Computed values

[r2SCAN+U] Ba₁₆Co₁₅RhO₄₈ [P-1, No. 2]: mass density = 6.12 g/cm3, formation energy ΔEcp relative to the most competing phases = 2 meV atom⁻¹
[r2SCAN+rVV10] CsSn₂Bi₂ [I4/mmm, No. 139]: mass density = 6.76 g/cm3, cohesive energy (E_coh) = 2.75 eV per atom, DOS(EF) = 0.40 per eV per atom
[r2SCAN+rVV10] In2Al3Sb5 [C2221]: mass density = 4.89 g/cm3, formation energy ΔEcp relative to the most competing phases = 2 meV atom⁻¹, cohesive energy (E_coh) = 3.27 eV per atom
[r2SCAN+U] BaNi₂HfO₆ [P1, No. 1]: mass density = 7.20 g/cm3, formation energy ΔEcp relative to the most competing phases = 57 meV atom⁻¹
[r2SCAN+rVV10] melt-quenched amorphous Sn₁₅.₁Zn₁₄.₃Ga₁₀.₄O₆₀.₂ (remark: a learned potential made the glass): ρ = 6.04 g/cm3
[r2SCAN+rVV10] ZrVTe₄ [P2₁/m, No. 11]: mass density = 6.39 g/cm3, formation energy ΔEcp relative to the most competing phases = 64 meV atom⁻¹, cohesive energy (E_coh) = 4.23 eV per atom, DOS(EF) = 0.41 per eV per atom
[a learned potential] melt-quenched amorphous Al₁₉.₆Y₁₁.₂Si₇.₇O₆₁.₅: ρ = 3.518 g/cm3, atomic density = 77.858 atoms/nm³, mean cation coordination number = 4.905
[r2SCAN+rVV10] melt-quenched amorphous Al₁₇.₇Zn₁₂.₁Hf₁₀.₅O₅₉.₇ (remark: a learned potential made the glass): ρ = 5.832 g/cm3, Young's modulus of elasticity = 139.589 GPa, mean cation coordination number = 4.902, bond length (mean) = 1.948 Å, formation energy E_f = -2.975 eV per atom
[DFT (r2SCAN)] MnCuP [Pnma, No. 62]: mass density = 6.15 g/cm3, cohesive energy (E_coh) = 3.88 eV per atom
[DFT (r2SCAN)] ScNiGa [Imma, No. 74]: mass density = 6.388 g/cm3, average nearest-neighbor distance = 2.613 Å, lattice parameter along the a axis = 5.084 Å, cell length b = 5.127 Å, lattice constant c = 6.916 Å, average distance between Ni and its 12 nearest neighbours = 2.732 Å
[DFT (r2SCAN)] Y2S3 [C2/m]: mass density = 3.55 g/cm3, formation energy ΔEcp relative to the most competing phases = 86 meV atom⁻¹, cohesive energy (E_coh) = 5.74 eV per atom [observed: Y2S3 (P21/m): cohesive energy 5.91 eV per atom (heats of formation); Y2S3 (monoclinic, P21/m): density 3.91 g/cm³]
[r2SCANh] Ge23RuO48 [C2]: mass density = 4.30 g/cm3, formation energy ΔEcp relative to the most competing phases = 95 meV atom⁻¹